r²SCAN run on Ni3Ag3Sn2 (P-6m2) finished: volume of the unit cell (Z = 1) = 125.2 Å³
PET-OMat-S (machine-learned potential) run on LuScTl2Se4 (P2/m) finished: unit-cell volume = 220.3 Å³, number of formula units Z = 1
r2SCAN+rVV10 run on Ta₄Pd₅Au (Cmmm) finished: unit cell volume (Z = 2) = 318.1 Å³
PBE run on V3Ir5 (Cmmm) finished: volume of the unit cell = 224.2 Å³, number of atoms in the cell = 16
HSE06 run on Sr₂Mg₂SiGe (Pmc2₁) finished: unit cell volume = 306.8 Å³, number of formula units Z = 2, volume per atom = 25.57 Å³
r²SCAN run on LuMoC₂ (Pnma) finished: conventional cell volume = 197.6 Å³, number of atoms in the cell = 16
PET-OMat-S (machine-learned potential) run on MgNi₅P₂ (Immm) finished: conventional cell volume (Z = 2) = 198.2 Å³, volume per atom = 12.39 Å³
PBEsol run on Cd₂SSe (P6₃mc) finished: unit cell volume = 210.9 Å³, number of atoms in the cell = 8